Simulation summary

1. Co2PtAl intermetallic (I4/mmm, tetragonal): EAM (force field) cell volume (8 atoms) 104.5 Å³
2. Fe2Ir4GaAl (P4/mmm): HSE06 unit cell volume 109.2 Å³, number of formula units Z 1, volume per atom 13.65 Å³